DFT results

Within r2SCAN+rVV10, PaOCl3 (space group P42/mnm) is found to have a unit cell volume (Z = 4) of 525.8 Å³ and a volume per atom of 26.29 Å³. platinum telluride (PtTe2) (space group P-3m1) was studied in PBEsol, where its unit cell volume equals 72.60 Å³, its number of atoms in the cell equals 3 and its volume per atom equals 24.20 Å³. hafnium vanadium chloride (HfVCl8) (space group P2) was studied in PET-OMat-S+D3(BJ) (machine-learned potential), where its cell volume equals 257.6 Å³ and its number of formula units Z equals 1. YPt2Sn2 intermetallic (space group I4/mmm) was studied in PET-OMat-S (machine-learned potential), where its unit cell volume equals 226.4 Å³ and its number of formula units Z equals 2. Within r2SCAN, silver aluminum gallium telluride (Ag4Al3GaTe8) (space group P1) is found to have a conventional cell volume of 481.3 Å³, a number of formula units Z of 1 and a volume per atom of 30.08 Å³. Within r2SCAN, BaBiAlO4 (space group P21/m) is found to have a unit-cell volume (14 atoms) of 245.6 Å³. Within r2SCAN, Ce2AgAuSn2 intermetallic (space group P3m1) is found to have a conventional cell volume of 153.9 Å³ and a number of atoms in the cell of 6. Within r2SCAN, Al2Ge2O7 (space group C2/c) is found to have a volume of the unit cell of 504.2 Å³ and a number of formula units Z of 4. Within PET-OMAD-S (machine-learned potential), BiTe (space group Fm-3m) is found to have a conventional cell volume of 260.6 Å³ and a number of atoms in the cell of 8. lead tin sulfide (PbSnS2) (space group P4/mmm) was studied in PET-MAD-S 1.6 (machine-learned potential), where its cell volume equals 103.2 Å³, its number of atoms in the cell equals 4 and its volume per atom equals 25.81 Å³. Within rigid-ion Morse (force field), GeSiO4 (space group C2) is found to have a conventional cell volume (24 atoms) of 423.3 Å³. Within r2SCAN, BaLaGa intermetallic (space group P4/nmm) is found to have a cell volume V (6 atoms) of 220.7 Å³. Within r2SCAN+rVV10, Ga2SnBi2 intermetallic (space group P4/mbm) is found to have a unit cell volume of 266.8 Å³ and a number of atoms in the cell of 10. Within r2SCAN, Mg5Pt6Ga intermetallic (space group Immm) is found to have a unit cell volume (24 atoms) of 366.5 Å³. Within r2SCAN, cesium barium calcium iodide (Cs6Ba2CaI12) (space group R-3) is found to have a cell volume (hexagonal axes) of 3282 Å³ and a number of formula units Z of 3. hafnium aluminum nitride (Hf7AlN2) (space group Fm-3m) was studied in LDA, where its unit cell volume (Z = 4) equals 671.8 Å³. Ca3GeO (space group Imma) was studied in PBEsol, where its unit cell volume (Z = 4) equals 409.9 Å³. Ga2BeTe3Se (space group P1) was studied in r2SCAN, where its volume of the unit cell equals 191.0 Å³ and its number of formula units Z equals 1. Within PBEsol, NiTe5 (space group P2/m) is found to have a unit-cell volume of 161.4 Å³ and a number of formula units Z of 1. Within PET-OMAD-S (machine-learned potential), TaCs3O2S2 (space group Imm2) (remark: doubtful: it relaxed to a cell whose proportions differ from the given one's by over 8%) is found to have a cell volume of 580.3 Å³ and a number of atoms in the cell of 16. GeSi2 (space group I41/amd) was studied in PET-OMat-S (machine-learned potential), where its volume of the unit cell equals 256.5 Å³ and its number of atoms in the cell equals 12. cubic PbCsF3 was studied in PBEsol, where its volume of the conventional unit cell equals 111.6 Å³ and its number of atoms in the cell equals 5. Within OFR2, tantalum niobium germanide (TaNbGe) (space group Fmmm) is found to have a volume of the unit cell (24 atoms) of 399.8 Å³ and a volume per atom of 16.66 Å³. Within PBE, PrPt intermetallic (space group Pnma) is found to have a volume of the conventional unit cell of 199.8 Å³, a number of atoms in the cell of 8 and a volume per atom of 24.97 Å³.